First-principles data

According to r²SCAN+rVV10 shifted to the HSE06 gap, Rb5CmO4 in Pmmn has a refractive index in the long-wavelength limit of 1.73, a high-frequency dielectric constant of 3.00, a 589 nm refractive index of 1.77, a long-wavelength birefringence of 0.021, a birefringence Δn at 589 nm of 0.026 and a direct absorption edge (α = 1 μm⁻¹) of 3.45 eV.